We ran HSE06 on LiNbO$_{3}$ [No. 38] and found that its calculated band gap is 3.49 eV. Experimentally, LiNbO3 (R3c) has an optical gap of 3.7 eV (298 K).
When Cu$_{2}$InVSe$_{4}$ [No. 40] is calculated with r²SCAN, the calculated band gap is 1.02 eV.
We ran r2SCAN+rVV10 on Bi$_{3}$OS$_{2}$I$_{3}$ [No. 157] and found that its calculated band gap is 1.84 eV.
We ran PBEsol on a 2D slab of TaMoSe$_{4}$ [No. 51] (4L) and found that its calculated band gap is 0.00 eV.
We ran r2SCAN+rVV10 on AuScTe$_{2}$ [No. 14] and found that its calculated band gap is 0.70 eV.
We ran HSEsol on TiTe4 [P4/mcc] and found that its calculated band gap is 0.00 eV.
When Rb$_{2}$Si$_{4}$O$_{9}$ [No. 176] is calculated with HSE06, the calculated band gap is 6.66 eV.
We ran r2SCAN+rVV10 on Ba$_{3}$Al$_{2}$P$_{4}$ [No. 62] and found that its calculated band gap is 1.56 eV.